{"compound": "WNbS2Se2", "space_group": "P3m1", "method": "GFN1-xTB (tight binding)", "unit cell volume (6 atoms) [Å³]": 105.4}
{"compound": "Sc3InO6 (scandium indium oxide)", "space_group": "R3", "method": "RPBE", "unit cell volume (hexagonal axes, 30 atoms) [Å³]": 378.0, "volume per atom [Å³]": 12.60}